| Crystal | Space group | Method | Result |
|---|---|---|---|
| B$_{2}$S$_{2}$Se | I4$_{1}$md, #109 | r²SCAN | electron density of states mass 0.56 m_e; effective density of conduction states at 300 K 1.1e+19 per cm³; distance to the next conduction band 0.27 eV; hole mass 0.86 m_e; hole density of states mass 1.5 m_e; effective density of valence states at 300 K 4.7e+19 per cm³ |
| Ir$_{3}$Ni$_{2}$V$_{3}$ | Immm, #71 | r²SCAN | states at the Fermi level per eV per atom of its element (V 3d) 1.15; states at the Fermi level per eV per atom of its element (Ni 3d) 0.73; states at the Fermi level per eV per atom of its element (Ir 5d) 0.47 |